Computed values

## Ga2ZrSe4 (P6_3/mmc)
HSE06 hybrid DFT results
magnetic moment per formula unit: 0.00 μB

## SrAlO(BO3) (Cccm)
r2SCAN meta-GGA results
total spin moment: 0.00 μB per formula unit

## VSnS4 (Cmmm)
DFT (PBE) results
remark: another spin order may be lower
total magnetic moment: 1.06 μB/formula unit

## Ti2AsN (P6_3/mmc)
r2SCAN meta-GGA results
net magnetic moment: 0.00 μB/formula unit

## CrOsO4 (Pnc2)
r2SCAN meta-GGA results
net magnetic moment: 0.00 μB/formula unit

## Cs2SnSe2S (C2/m)
r2SCAN+rVV10 results
total spin moment per formula unit: 0.00 μB

## KAlSiO4 (I-4)
r2SCAN meta-GGA results
magnetic moment per formula unit: 0.00 μB

## Fe2Al (I4/mmm)
DFT (PBEsol) results
remark: doubtful: it relaxed to a cell whose proportions differ from the given one's by over 8%
total spin moment per formula unit: 3.52 μB

## HfSn (P2_13)
r2SCAN meta-GGA results
net moment m per formula unit: 0.00 μ_B

## Fe2Co (I4/mmm)
r2SCAN meta-GGA results
magnetic moment: 7.44 μB/formula unit

## Heusler TiCo2Al (Fm-3m)
PBEsol+SOC results
net moment m per formula unit: 0.98 μ_B

## ZrTi3Sb4 (P-3m1)
r2SCAN meta-GGA results
total magnetic moment: 0.00 μB per formula unit

## Gd2OS2 (P21/c)
r2SCAN+rVV10 results
magnetic moment: 0.00 μB per formula unit

## Cs2Rb4Fe2O5 (C2/m)
PBE+U results
total spin moment: 0.00 μB per formula unit

## Sc2Os3Co (R-3m)
DFT (PBEsol) results
net magnetic moment: 0.36 μB per formula unit

## MgRu2O8 (P1)
r2SCAN+rVV10 results
remark: the magnetic order is undecided
magnetic moment: 2.00 μB per formula unit

## BaSrMn4O8 (P-31m)
r2SCAN meta-GGA results
remark: another spin order may be lower
net magnetic moment: 16.00 μB/formula unit

## Ta2W3C4 (P6_3/mmc)
r2SCAN meta-GGA results
magnetic moment: 0.00 μB/formula unit

## Ba3CuIn (C2/m)
r2SCAN meta-GGA results
magnetic moment: 0.22 μB/formula unit

## CoAg (Pm-3m)
DFT (PBE) results
remark: another spin order may be lower
total spin moment per formula unit: 1.68 μB

## CaTi4N6 (Cmcm)
r2SCANh results
total spin moment per formula unit: 0.00 μB

## scheelite-type CaMoO4 (I41/a)
r2SCAN meta-GGA results
net moment per formula unit: 0.00 μB

## Y3VO6 (Ia-3)
r2SCAN+U+rVV10 results
remark: the magnetic order is undecided
total magnetic moment: 2.0 μB/formula unit

## VHf2S2Se4 (C2)
r2SCAN+SOC results
remark: another spin order may be lower
total magnetic moment: 1.09 μB per formula unit

## Ca3As2P (P-62m)
r2SCAN+rVV10 results
net moment: 0.00 μB/formula unit

## MnReIr8 (P4/m)
TASK results
remark: another spin order may be lower
net moment per formula unit: 3.71 μB

## Tl2Ba2O3 (R-3m)
r2SCAN+rVV10 results
net magnetic moment: 0.00 μB per formula unit

## NiFe (R-3m)
WC results
magnetic moment per formula unit: 3.11 μB

## TaMo2CrO6 (R3)
r2SCAN+rVV10 results
remark: doubtful; another spin order may be lower
total spin moment: 1.00 μB/formula unit

## Hf4Mn3Ir (Pmmm)
r2SCAN meta-GGA results
total magnetic moment: 1.42 μB per formula unit

## Mn3Co2PtNi2 (Fmmm)
DFT (PBEsol) results
remark: doubtful; another spin order may be lower
magnetic moment: 4.33 μB/formula unit

## Ag2TlVF7 (Imma)
r2SCAN meta-GGA results
remark: another spin order may be lower
magnetic moment: 1.00 μB/formula unit